boron silicon oxynitride glass (B0.5Si0.5O1.5N0.167)
functional: r²SCAN+rVV10
remark: a learned potential made the glass; the cells have voids
electronic dielectric constant: 2.31
static dielectric constant: 3.96

Pb0.29Zn0.17La0.1Te0.44O1.49 glass
functional: r²SCAN+rVV10
remark: a learned potential made the glass
electronic dielectric constant: 4.50
static dielectric constant: 21.8

ZrGeHfOx glass (Zr:Ge:Hf = 90:5:5)
functional: r²SCAN+rVV10
remark: a learned potential made the glass
electronic dielectric constant: 4.68
static dielectric constant: 23.9

amorphous In78Ga13Hf9 oxide
functional: r²SCAN+rVV10
remark: a learned potential made the glass
electronic dielectric constant: 4.33
static dielectric constant: 15.6